DFT results

| Crystal | Space group | System | Method | Result |
|---|---|---|---|---|
| Cs7Co4Se8 | C2/c | - | r2SCAN+rVV10 | theoretical smallest direct band-gap energy E_g,dir 0.46 eV |
| ZrV3S8 | R-3m | in the unit cell of Hf3ZrS8 | r2SCAN+D3(BJ) | net spin moment 0.3 μB per atom |